Computed values

## Ta3Mo4 (space group I4/mmm), (001) surface, 11.2 Å film
PET-MAD-S 1.6 (machine-learned potential) results
specific surface energy: 3.73 J/m^2

## (211) tetragonal Co4Al surface (space group I4/m)
DFT-r2SCAN results
specific surface energy: 2.41 J/m^2

## MnF4 (space group I41/a), (101) surface, ending in 2 F (out of 3 F) over F, F (out of 3 F) and Mn
r2SCAN+U results
specific surface energy: 0.24 J/m^2

## (10-11) rhombohedral RhPt surface (space group R-3m)
DFT-r2SCAN results
specific surface energy: 2.30 J/m^2

## (210) cubic BiMg2O4 surface (space group Fd-3m)
DFT-r2SCAN results
specific surface energy: 1.04 J/m^2

## (10-10) rhombohedral Y4Zn3Sn surface (space group R-3m), d_slab = 7.3 Å
DFT-PBEsol results
specific surface energy: 1.26 J/m^2

## (021) orthorhombic MnFe14Si surface (space group Cmmm)
DFT-r2SCAN results
specific surface energy: 2.32 J/m^2

## Ba3Y4O9 (space group R32), (01-12) surface
DFT-r2SCAN results
specific surface energy: 0.91 J/m^2

## (01-12) rhombohedral PaV3O6 surface (space group R3)
r2SCAN+rVV10 results
remark: may be polar
specific surface energy: 1.56 J/m^2

## (110) tetragonal LaTa2Fe3 surface (space group P4/mmm), d_slab = 10.7 Å
BEEF-vdW results
remark: doubtful: it includes the strain energy of another functional's geometry
specific surface energy: 1.73 J/m^2

## (100) orthorhombic antiperovskite Ca3AsN surface
r2SCAN+rVV10 results
specific surface energy: 1.01 J/m^2

## (111) cubic UNi4Zn surface (space group F-43m)
DFT-r2SCAN results
specific surface energy: 1.94 J/m^2

## (11-1) monoclinic YAl3N4 surface (space group Cm)
DFT-r2SCAN results
specific surface energy: 1.44 J/m^2

## (122) orthorhombic Co3Ni4Pt surface (space group Amm2)
DFT-r2SCAN results
specific surface energy: 2.22 J/m^2

## BaGeP2 (space group I-42d), (110) surface, 15.2 Å film
DFT-HSE06 results
specific surface energy: 0.46 J/m^2

## (10-11) rhombohedral AgGaAl2 surface (space group R-3m)
r2SCAN+rVV10 results
specific surface energy: 0.92 J/m^2